At the SevenNet-0 (machine-learned potential) level, LiGaO$_{2}$ [P3m1] shows a unit cell volume (4 atoms) of 44.60 Å³.
At the r2SCAN level, HgMg$_{4}$ZnS$_{4}$Se$_{2}$ [Cm] shows a unit cell volume (24 atoms) of 570.7 Å³ and a volume per atom of 23.78 Å³.
According to r2SCAN, W2MnFe [P4/mmm] has a volume of the conventional unit cell of 55.20 Å³ and a number of atoms in the cell of 4.
At the PET-OMat-S (machine-learned potential) level, GeSi$_{3}$O$_{8}$ [P3] shows a cell volume of 199.4 Å³, a number of formula units Z of 1 and a volume per atom of 16.62 Å³.
At the PBEsol level, CaC$_{2}$-II [C2/c] shows a conventional cell volume of 187.2 Å³ and a number of formula units Z of 4.
At the SevenNet-0 (machine-learned potential) level, Na$_{6}$AgAuO$_{2}$ [P$\bar{6}$m2] shows a unit cell volume of 244.0 Å³, a number of formula units Z of 1 and a volume per atom of 24.40 Å³.
According to PET-OMat-S (machine-learned potential), L10 PdZn has a cell volume (Z = 1) of 28.91 Å³.
According to PET-OMAD-S (machine-learned potential), GaSc$_{2}$N$_{3}$ [P3m1] has a unit cell volume of 157.2 Å³, a number of atoms in the cell of 12 and a volume per atom of 13.10 Å³.
At the PBEsol level, Au$_{2}$InPd$_{2}$Sb [P$\bar{4}$m2] shows a conventional cell volume (Z = 1) of 121.4 Å³.
According to rigid-ion Morse (force field), SnSiO$_{4}$ [Cmmm] has a cell volume V of 121.0 Å³, a number of formula units Z of 2 and a volume per atom of 10.08 Å³.
According to r2SCAN, Fe$_{2}$CoPd$_{3}$ [Cmmm] has a cell volume V (Z = 2) of 162.5 Å³.
According to PET-OMat-S (machine-learned potential), Nb$_{2}$W$_{2}$C$_{3}$ [Imm2] has a cell volume (Z = 2) of 169.5 Å³.
According to r2SCAN, GaAl$_{2}$P$_{3}$ [Immm] has a unit cell volume (12 atoms) of 195.9 Å³.
At the r2SCAN level, Ba2SnBi2 [Immm] shows a volume of the conventional unit cell of 383.9 Å³, a number of formula units Z of 2 and a volume per atom of 38.39 Å³.
At the rigid-ion Morse (force field) level, BaCa$_{2}$ZnSi$_{2}$O$_{8}$ [P$\bar{3}$m1] shows a unit cell volume of 175.7 Å³ and a number of atoms in the cell of 14.
At the r2SCAN level, Zr$_{2}$TiTl [P4/mmm] shows a unit cell volume of 86.08 Å³, a number of formula units Z of 1 and a volume per atom of 21.52 Å³.
At the PBEsol level, face-centered tetragonal In shows a unit cell volume (2 atoms) of 50.89 Å³ and a volume per atom of 25.45 Å³.
At the PBEsol level, ZrRuSi [P$\bar{6}$2m] shows a unit-cell volume of 140.2 Å³, a number of atoms in the cell of 9 and a volume per atom of 15.58 Å³.
According to AM05, Ba2TiSnO6 [P4/mmm] has a volume of the unit cell (10 atoms) of 133.3 Å³ and a volume per atom of 13.33 Å³.
At the SevenNet-l3i5 (machine-learned potential) level, Zr2OsCu [P4/mmm] shows a cell volume V of 71.12 Å³, a number of atoms in the cell of 4 and a volume per atom of 17.78 Å³.
At the r2SCAN level, Cs2Zn3Sn2 [R-3m] shows a cell volume (hexagonal axes, Z = 3) of 959.9 Å³ and a volume per atom of 45.71 Å³.
At the r2SCAN level, Y$_{2}$S$_{2}$Se [Immm] shows a conventional cell volume (10 atoms) of 276.7 Å³.
According to PBE, CaCuOSe [Pmmm] has a conventional cell volume of 76.17 Å³, a number of atoms in the cell of 4 and a volume per atom of 19.04 Å³.
According to MACE-MPA-0 (machine-learned potential), NaSb$_{2}$ [C2/m] has a unit cell volume of 390.3 Å³, a number of atoms in the cell of 12 and a volume per atom of 32.53 Å³.